## MgH₂CdO₂Cl₂ in P3m1, no. 156
DFT-PBEsol results
volume of the unit cell (8 atoms): 110.1 Å³
volume per atom: 13.77 Å³

## TlPbCl₃ (thallium lead trichloride) in Pnma, no. 62
DFT-PBEsol results
volume of the unit cell: 565.8 Å³
number of atoms in the cell: 20
volume per atom: 28.29 Å³

## C₁₂H₁₆Cl₂CuN₄O₄ in P2₁/c, no. 14
r2SCAN+rVV10 results
volume of the unit cell: 766.7 Å³
number of atoms in the cell: 78

## InCrCl₂F in P4/mmm, no. 123
r2SCAN+U results
volume of the unit cell: 106.6 Å³
number of formula units Z: 1
volume per atom: 21.33 Å³